DFT results

At the r²SCAN level, Cu3InO6 (C2/m) shows a total magnetic moment per atom of 0.00 μ_B/atom.

At the PET-OMat-S (machine-learned potential) level, ErPdBi (F-43m) shows a lowest zone-centre optic mode frequency (negative when imaginary) of 112.0 1/cm.

At the LDA level, ZrPd2Cd (Fm-3m) (at the lattice parameters of ZrPd2In) shows a calculated Eg of 0.00 eV.

According to r²SCAN, polar Dion–Jacobson phase CsNdNb2O7 has a C44 of 82.6 GPa, a C55 of 27.2 GPa and a C66 of 25.6 GPa.

At the HSE06 level, NaAgHgGeSSe3 (P1) shows a calculated min. direct gap of 1.283 eV.

At the r²SCAN+U+rVV10 level, Hg3VS2F6 (C2/m) shows a V–F nearest-neighbor distance of 1.80 Å and a Hg–S nearest-neighbor distance of 2.37 Å.

According to r²SCAN+rVV10, P4_32_12 Y2Ge2O7 (001) with an I4/mcm Mo5Si3 (100) overlayer has a shortest distance across the interface of 1.80 Å.

At the r²SCAN+rVV10 level, amorphous silicon barium oxynitride (Si0.69Ba0.31O0.676N0.676) (remark: a learned potential made the glass) shows a specific mass of 3.86 g cm⁻³.

According to the study of doping limits (r²SCAN, against HSE06's band edges), ordered Mg0.5Zn0.5O (Pna2_1) has a p-type doping limit above the VBM of 0.20 eV and an n-type Fermi-level pinning position below the conduction band edge of -1.10 eV.

According to HSE06, FeAsO4 (P-1) has a calculated direct band gap of 4.25 eV.

According to HISS, Sn6SiO8 (F-43m) (at 7.5 gigapascals) has a calculated min. direct gap of 2.103 eV.

At the r²SCAN level, Dy3FeGaS7 (P63) (remark: 4f levels left out) shows a volumetric mass density of 5.66 g cm⁻³.

According to r²SCAN with spin–orbit coupling, holes in AgCu2NbSe4 (P-42m) has a 300 K Seebeck coefficient when doped to 1e+18 carriers per cubic centimeter of 525 μV/K, a 300 K Seebeck coefficient when doped to 1e+19 carriers per cubic centimeter of 330 μV/K, a 300 K Seebeck coefficient when doped to 1e+20 carriers per cubic centimeter of 158 μV/K and a 300 K Seebeck coefficient when doped to 1e+21 carriers per cubic centimeter of 56 μV/K.

At the HSE06 level, Sr3Cu2Sc2O5Se2 (I4/mmm) shows an electronic dielectric constant of 5.02, a refractive index (RI) of 2.24, a linear birefringence of 0.102, a sub-bandgap reflectance of 0.146 and an electronic polarizability volume of 30.7 Å³ per formula unit.

According to r²SCAN+rVV10, Y7Bi4 (C2/m) has a heat of formation of -0.82 eV atom⁻¹.

According to r²SCAN+rVV10, Ba3Y3ScSe8 (R-3m) has a heat of formation of -2.20 eV atom⁻¹.

According to r²SCAN+U, ordered spinel Li2NiGe3O8 has a volume magnetization μ0M of 0.17 T.

At the r²SCAN level, Sc3Ru3Ge2Si (P-62m) shows a plasma frequency of 2.69 eV, an RMS Fermi velocity of 4.19 ×10⁵ m/s, a figure of merit ρ0λ of 31.5 ×10⁻¹⁶ Ω m², an ωp,min of 0.70 eV, a maximum plasma energy ħω_p of 4.55 eV and a best-axis ρλ of 11.1 ×10⁻¹⁶ Ω m².

At the optPBE-vdW level, TiFeNiSi2 (I-4m2) shows a heat of formation of -0.49 eV atom⁻¹.

According to r²SCAN, Au3InSn (Pmmn) has a calculated Eg^SOC of 0.00 eV.

At the r²SCAN+rVV10 level, La5GaSe4 (I4/m) shows a C11 of 148 GPa, a C12 of 36.9 GPa, a C13 of 19.0 GPa, a C33 of 169 GPa, a C44 of 22.6 GPa and a C66 of 40.4 GPa.

According to HSE06, the Bi_i^{0} defect in CsLiTlBi (R3m) (periodic cell with 32 atoms) has a calculated largest spacing between adjacent energy levels near the Fermi level of 0.404 eV and a calculated energy of the lowest unoccupied state relative to the highest occupied state of 0.000 eV.

At the r²SCAN level, CoRhIr2 (Cm) shows an electronic DOS at the Fermi energy of 0.89 per eV per atom.

At the HSE06 with spin–orbit coupling level, In4SiS4 (Cc) shows an intrinsic Seebeck coefficient along the direction of highest electrical conductivity at 600 K of 496 μV/K, an intrinsic Seebeck coefficient along the direction of highest electrical conductivity at 900 K of 355 μV/K, an undoped Seebeck coefficient along the second-best conducting direction at 600 K of -281 μV/K, an undoped Seebeck coefficient along the second-best conducting direction at 900 K of -233 μV/K, an intrinsic Seebeck coefficient along the least conductive principal axis at 600 K of -220 μV/K and an intrinsic Seebeck coefficient along the least conductive principal axis at 900 K of -173 μV/K.

At the r²SCAN+rVV10 level, Ca4La2Bi3O2 (I4/mmm) shows a per-atom electron population of the occupied La(5d) states of 1.9, a centroid of the occupied La 5d PDOS (EF = 0) of -2.99 eV, a per-atom electron population of the occupied La(4f) states of 0.2, a centroid of the occupied La 4f PDOS (EF = 0) of -2.81 eV, a per-atom electron population of the occupied Bi(6s) states of 1.7 and a centroid of the occupied Bi 6s PDOS (EF = 0) of -11.29 eV.

At the r²SCAN with HSE06 band edges level, O vacancy in Li4Ca(BO3)2 (Pnnm) (site 4g at 0.07 0.65 0, in the growth that favours it most) (remark: further charges may be stable) shows a ΔHf (EF = E_VBM + Eg/2) of 1.52 eV.

According to r²SCAN+rVV10, I4_1/amd Mg2NF (001) with a Pbcn FeAl3Si2 (001) overlayer (remark: this method failed a lab check: work of separation) has an ideal work of separation (W_sep) of 2.00 J/m2.

According to HSEsol, GdCuOSe (P4/nmm) (ε_[100] = +2.25%, uniaxial) has a lowest zone-centre optic mode frequency (negative when imaginary) of 55.09 1/cm.

At the r²SCAN level, FePtCuNi2 (Pm) (remark: doubtful: it includes the strain energy of another functional's geometry) shows a ΔH_mix relative to FePtNi3 (R3m) and FePtCu3 (R3m) of 25.48 meV atom⁻¹.

At the r²SCAN level, Zr6AgBi2 (P-62m) shows an imaginary dielectric function ε2 (interband only) at 0.5 eV of 31, an imaginary dielectric function ε2 (interband only) at 0.75 eV of 30, an imaginary dielectric function ε2 (interband only) at 1 eV of 32, an imaginary dielectric function ε2 (interband only) at 1.25 eV of 32, an imaginary dielectric function ε2 (interband only) at 1.5 eV of 28 and an imaginary dielectric function ε2 (interband only) at 2 eV of 22.

At the r²SCAN+rVV10 level, FeSi-type ReSi shows a heat of formation of -0.30 eV atom⁻¹. Measurements on it find a formation enthalpy of -52.7 kJ/mol (cubic, 298 K, uncertainty 20.9 kJ/mol).

At the r²SCAN+rVV10 level, WMoSe4 (P-6m2) shows a √⟨u²⟩ per Cartesian component for W at 0 K of 0.027 Å, a √⟨u²⟩ per Cartesian component for Mo at 0 K of 0.032 Å and a √⟨u²⟩ per Cartesian component for Se at 0 K of 0.036 Å.